r2SCAN meta-GGA gives LiCo2B2 (space group I4/mmm) a total spin moment of 0.00 μB/formula unit.

HSE06 hybrid DFT gives Pr7ScNb8O32 (space group C2) (remark: 4f moments left out) a total spin moment of 0.00 μB per formula unit.